Calculated properties

Formula	Symmetry	experiment	Method	Result
V12Ga3Ge	Pmmm, No. 47	-	r²SCAN	energy above hull 37 meV/atom; cohesive energy 4.55 eV/atom; states at Fermi level 1.08 per eV per atom; unenhanced Sommerfeld coefficient 40.8 mJ/(mol K²); density 6.91 g/cm³
Sn3Se2S2	C2/m, No. 12	-	r2SCAN+rVV10	vibrational entropy (50 K) 44.8 J/(mol K); vibrational entropy (100 K) 107.8 J/(mol K); vibrational entropy (200 K) 204.4 J/(mol K); vibrational entropy (298 K) 268.8 J/(mol K); vibrational entropy (600 K) 387.8 J/(mol K); vibrational entropy (1000 K) 476.0 J/(mol K)
Sr4MgNb3O12	Im-3m, No. 229	-	r²SCAN	energy above hull 37 meV/atom; cohesive energy 6.26 eV/atom; states at Fermi level 0.27 per eV per atom; unenhanced Sommerfeld coefficient 12.8 mJ/(mol K²); density 5.42 g/cm³
Sr2MnTaO6	C2/m	-	harmonic phonons in HSE06 (with PBEsol+U's Born charges)	vibrational entropy at 298 K by HSE06 226 J/(mol K); harmonic heat capacity at 298 K by HSE06 200 J/(mol K); ratio of the lowest phonon gap's upper edge to its lower (1 if there is no gap) by HSE06 1.09; highest phonon at Γ without the LO shift by HSE06 855 cm⁻¹; most imaginary phonon (negative, or 0 if there is none) by HSE06 0 cm⁻¹; lowest optical phonon at Γ (negative if imaginary) by HSE06 41 cm⁻¹
rhombohedral LiNbO3	R3c, No. 161	linear thermal expansion coefficient 10 10⁻⁶/K (273 to 673 K, mean linear coefficient), heat capacity 96 J/(mol K) (single crystal, 298 K, near-stoichiometric composition), standard entropy 85.4 J/(mol K) (hexagonal, 298 K)	PBEsol	mean linear thermal expansion coefficient at 300 K 11.97 10⁻⁶/K; mean Grüneisen parameter at 300 K 1.379; heat capacity at constant pressure at 300 K 96.60 J/(mol K); entropy at 298.15 K 87.35 J/(mol K)
TaMnFeAl	F-43m, No. 216	-	r²SCAN	energy above hull 74 meV/atom; cohesive energy 5.05 eV/atom; states at Fermi level 0.38 per eV per atom; unenhanced Sommerfeld coefficient 3.56 mJ/(mol K²); density 9.24 g/cm³; formation energy with spin-orbit coupling -0.192 eV/atom
V4C2AsSe	P-6m2, No. 187	-	PBEsol+DMFT	electronic heat capacity coefficient γ 17.688 mJ/(mol K²)
ZrNbFe4	F-43m	-	r²SCAN	energy above hull 28 meV/atom; cohesive energy 5.22 eV/atom; states at Fermi level 0.84 per eV per atom; unenhanced Sommerfeld coefficient 11.88 mJ/(mol K²); density 7.89 g/cm³
Sr2Zn3Ga2	C2/m	-	r²SCAN	energy above hull 75 meV/atom; cohesive energy 2.28 eV/atom; states at Fermi level 0.58 per eV per atom; unenhanced Sommerfeld coefficient 9.52 mJ/(mol K²); density 5.02 g/cm³
Mg6AuIn2	P-62m, No. 189	-	r²SCAN	energy above hull 0.0 meV/atom; cohesive energy 2.33 eV/atom; states at Fermi level 0.37 per eV per atom; unenhanced Sommerfeld coefficient 7.74 mJ/(mol K²); density 4.91 g/cm³; formation energy with spin-orbit coupling -0.281 eV/atom
SrTiRuP2	I-4m2	-	r²SCAN	energy above hull 105 meV/atom; cohesive energy 5.00 eV/atom; states at Fermi level 0.52 per eV per atom; unenhanced Sommerfeld coefficient 6.20 mJ/(mol K²); density 5.17 g/cm³
Sr2Ga2Al3	C2/m	-	r²SCAN	energy above hull 89 meV/atom; cohesive energy 3.19 eV/atom; states at Fermi level 0.40 per eV per atom; unenhanced Sommerfeld coefficient 6.65 mJ/(mol K²); density 3.72 g/cm³
Fe6AlGe	P4/mmm	-	PBEsol+DMFT at 600 K with a fixed double counting	magnetic ions' share of the states at the poorer edge of the gap by DMFT, taken as 0 if there is no gap or a wide band sets it 0.00 %; electronic heat capacity coefficient by DMFT 251.2 mJ/(mol K²)
GaSc2In2N5	C2/m	-	PBEsol	lowest optical phonon at the zone centre (negative if imaginary) 112.6 cm⁻¹; mean linear thermal expansion coefficient at 300 K 11.00 10⁻⁶/K; mean Grüneisen parameter at 300 K 2.209; heat capacity at constant pressure at 300 K 206.9 J/(mol K); entropy at 298.15 K 210.6 J/(mol K)
CoNiZn2	Fm-3m, No. 225	-	PBEsol+DMFT	electronic heat capacity coefficient γ 9.040 mJ/(mol K²)
CaEu2ReO6	P21/c	-	r²SCAN	energy above hull 0.0 meV/atom; cohesive energy 5.91 eV/atom; states at Fermi level 0.60 per eV per atom; unenhanced Sommerfeld coefficient 14.1 mJ/(mol K²); density 7.76 g/cm³; formation energy with spin-orbit coupling -2.809 eV/atom